Simulation summary

RuZrSrBaO6 [Pmmm] | LDA | magnetic moment 0.39 μB/formula unit
Sn4CuSr23O32 [P2/m] | r2SCANh (remark: the magnetic order is undecided) | magnetic moment 1.00 μB/formula unit
NaCaSiO4H [P2_1] | r2SCAN | magnetic moment 0.00 μB/formula unit
UAs2 [P4/nmm] | PBE (remark: in its own antiferromagnetic order) | magnetic moment 0.00 μB/formula unit
P3N5 [Pna2_1] | r2SCAN | magnetic moment 0.00 μB/formula unit
rhombohedral NbKO3 [R3m] | HSE06 | magnetic moment 0.00 μB/formula unit
Fe5B2P [I4/mcm] | LDA | magnetic moment 6.62 μB/formula unit
MgH2S2O8 [P2_1/c] | HSE06+D3 | magnetic moment 0.00 μB/formula unit
Sn2Cu17 [R-3m] | r2SCAN | magnetic moment 0.00 μB/formula unit
Ni3AuC [Pm-3m] | PBEsol | magnetic moment 0.55 μB/formula unit
GaNaP [C2/m] | HSE06 | magnetic moment 0.00 μB/formula unit
SbO2(OH)·H2O [Pc] | r2SCAN+D4 | magnetic moment 0.00 μB/formula unit
Tl11Cd2Rb5 [Amm2] | r2SCAN | magnetic moment 0.00 μB/formula unit
MnFeO4H [P2] | r2SCAN+rVV10 | magnetic moment 2.00 μB/formula unit
V2PbO6 [C2/m] | r2SCAN+U | magnetic moment 0.00 μB/formula unit
Na3Mg2SbO6 [C2/m] | r2SCAN+rVV10 | magnetic moment 0.00 μB/formula unit